First-principles data

We ran DFT-r2SCAN on Pd6SnTe2 (I4mm) and found that its interband ε2 (3 eV) is 6.7 and its interband ε2 (5 eV) is 6.0.
We ran r²SCAN+rVV10 on tetragonal Ba-Sr-Au compound BaSrAu (I4mm, no. 107) and found that its interband ε2 (3 eV) is 3.7 and its interband ε2 (5 eV) is 4.0.
When tetragonal Zr-Ni-Zn compound Zr₂Ni₂Zn (P4/mbm, no. 127) is calculated with DFT-r2SCAN, the interband ε2 (3 eV) is 20 and the interband ε2 (5 eV) is 8.4.
We ran DFT-r2SCAN on SrPd5Sb3 (Cmcm) and found that its interband ε2 (3 eV) is 6.9 and its interband ε2 (5 eV) is 6.5.
We ran DFT-r2SCAN on tetragonal Ca-Hg-In compound Ca₃Hg₂In (P4/mmm, no. 123) and found that its interband ε2 (0.5 eV) is 62, its interband ε2 (0.75 eV) is 25, its interband ε2 (1 eV) is 12, its interband ε2 (1.25 eV) is 10, its interband ε2 (1.5 eV) is 10 and its interband ε2 (2 eV) is 7.9.
When orthorhombic Ba-Au-Ga compound Ba₂Au₃Ga (Fmmm, no. 69) is calculated with DFT-r2SCAN, the interband ε2 (0.5 eV) is 54, the interband ε2 (0.75 eV) is 29, the interband ε2 (1 eV) is 20, the interband ε2 (1.25 eV) is 18, the interband ε2 (1.5 eV) is 19 and the interband ε2 (2 eV) is 13.
We ran DFT-r2SCAN on trigonal Y-Sc-Ni-Ga compound YScNi₂Ga₂ (P3̄m1, no. 164) and found that its interband ε2 (0.5 eV) is 63, its interband ε2 (0.75 eV) is 26, its interband ε2 (1 eV) is 24, its interband ε2 (1.25 eV) is 26, its interband ε2 (1.5 eV) is 22 and its interband ε2 (2 eV) is 13.
When orthorhombic scandium indium sulfide (ScIn₂S₄) (Imma, no. 74) is calculated with DFT-r2SCAN, the interband ε2 (3 eV) is 3.6 and the interband ε2 (5 eV) is 5.7.
When tetragonal calcium palladium antimonide (Ca₂Pd₃Sb₄) (I4/mmm, no. 139) is calculated with DFT-r2SCAN, the interband ε2 (3 eV) is 8.0 and the interband ε2 (5 eV) is 6.5.
When tetragonal TaGeAs (P4/nmm, no. 129) is calculated with DFT-r2SCAN, the interband ε2 (3 eV) is 21 and the interband ε2 (5 eV) is 20.
We ran DFT-r2SCAN on orthorhombic Sr-La-Mg compound SrLa₂Mg (Immm, no. 71) and found that its interband ε2 (3 eV) is 7.5 and its interband ε2 (5 eV) is 2.6.
We ran r²SCAN+rVV10 on monoclinic Ba₄TeSeI₂ (P2/m, no. 10) and found that its interband ε2 (3 eV) is 0.30 and its interband ε2 (5 eV) is 3.9.